1. hexagonal Be(0001)/zircon-type ZrSiO4(100): r²SCAN+rVV10 with HSE06 band edges (remark: this method failed a lab check: a barrier's change between two metals on one substrate) electron Schottky barrier 1.58 eV, hole Schottky barrier 4.91 eV